DFT results

formula & symmetry & functional & remark & result \\
\hline
NbIr3B2 & P6/mmm & DFT (PBE) & - & ΔH_f -0.3 eV atom⁻¹ \\
MgGeN2 & P3m1 & DFT (PBEsol) & without LO-TO splitting & highest-frequency Γ mode without LO–TO splitting 822 cm-1 \\
Li6Ba2Al & P-3m1 & r2SCAN meta-GGA & - & crystal density 2.07 g/cc; cohesive energy 1.90 eV atom⁻¹ \\
LaBiAl2O6 & R3 & r2SCAN meta-GGA & - & crystal density 7.55 g/cc; cohesive energy 5.98 eV atom⁻¹ \\
Tl2PtI5Cl & Pc & r2SCAN+rVV10 & - & magnetization M 0.0 μ_B/atom \\
Li3CaMnN3 & R-3 & r2SCAN+rVV10 & - & crystal density 3.07 g/cc; cohesive energy 3.96 eV atom⁻¹ \\
AgSbPoI2 & R3m & HSE06+D3 & - & computed smallest direct band-gap energy E_g,dir 0.96 eV; crystal density 7.07 g/cc \\
SrRuIr2B2 & Cmmm & r2SCAN meta-GGA & - & largest atomic magnetic moment 0.26 μB; μ_0M_s 0.00 T; absolute value of the spin polarization at E_F 0.0 %; energy by which FM order is favored over the best competing order -3 meV per magnetic atom \\
Ca2Rh2Ge & Fdd2 & r2SCAN meta-GGA & - & crystal density 5.71 g/cc; decomposition energy (negative if stable) 13 meV atom⁻¹; cohesive energy 4.48 eV atom⁻¹; total DOS at the Fermi energy 0.41 per eV per atom \\
MgAg2In & Fm-3m & DFT-LDA & - & mean density of states in a window of roughly ±0.2 eV centred on E_F 0.197 states/eV per atom; average Fermi velocity 14.52 10⁵ m/s \\
CaTiF6 & R-3 & r2SCAN+U & - & ΔH_f -3.9 eV atom⁻¹ \\
cubic perovskite PbGeO3 & - & r2SCAN meta-GGA & - & ΔH_f -1.5 eV atom⁻¹ \\